DFT results

| Formula | Symmetry | Case | Functional | Remark | Result |
|---|---|---|---|---|---|
| C15 NpNi<sub>2</sub> | - | - | DFT (r2SCAN) | - | interband contribution to ε<sub>2</sub> at 0.5 eV 68; interband contribution to ε<sub>2</sub> at 0.75 eV 65; interband contribution to ε<sub>2</sub> at 1 eV 63; interband contribution to ε<sub>2</sub> at 1.25 eV 56; interband contribution to ε<sub>2</sub> at 1.5 eV 43; interband contribution to ε<sub>2</sub> at 2 eV 26 |
| LaMgAuTe<sub>3</sub> | P2<sub>1</sub>/m, #11 | - | r²SCAN+rVV10 | - | elastic stiffness C11 55.1 GPa; elastic stiffness C12 24.0 GPa; elastic stiffness C13 40.0 GPa; elastic stiffness C22 97.4 GPa; elastic stiffness C23 39.0 GPa; elastic stiffness C33 48.9 GPa |
| Mg<sub>5</sub>Zr<sub>3</sub> | P4/mmm, #123 | - | DFT (r2SCAN) | - | ρλ along the worst axis 39.9 ×10⁻¹⁶ Ω m² |
| ZnIn2Te2Se2 | P1 | - | r²SCAN+rVV10 and r²SCAN | signs depend on the cell's orientation | piezoelectric coefficient d<sub>21</sub> -0.8 pC/N; piezoelectric coefficient d<sub>22</sub> 0.7 pC/N; piezoelectric coefficient d<sub>23</sub> 0.1 pC/N; piezoelectric coefficient d<sub>24</sub> 2.1 pC/N; piezoelectric coefficient d<sub>25</sub> 5.7 pC/N; piezoelectric coefficient d<sub>26</sub> -0.8 pC/N |
| Ta<sub>4</sub>GaAlB<sub>2</sub> | P-6m2, #187 | - | DFT (r2SCAN) | - | Ta 5d projected DOS at the Fermi level (states/eV per Ta atom) 0.35; Ga 4s projected DOS at the Fermi level (states/eV per Ga atom) 0.007; Ga 4p projected DOS at the Fermi level (states/eV per Ga atom) 0.12; Al 3p projected DOS at the Fermi level (states/eV per Al atom) 0.088; B 2p projected DOS at the Fermi level (states/eV per B atom) 0.024 |
| (001)-oriented Sc<sub>5</sub>AsSe<sub>4</sub> surface | Immm, #71 | ScSe termination above ScSe | DFT (r2SCAN) | - | workfunction 3.08 eV |
| GeVO<sub>4</sub> | I4<sub>1</sub>md, #109 | - | r²SCAN+U | - | oxygen 2p occupation number per atom 4.9; centre of gravity of the occupied O 2p states with respect to the top of the valence band -3.34 eV |
| TbCoC<sub>2</sub> | Amm2, #38 | - | DFT (r2SCAN) | 4f moments left out | total magnetic moment per atom 0.00 μ_B/atom |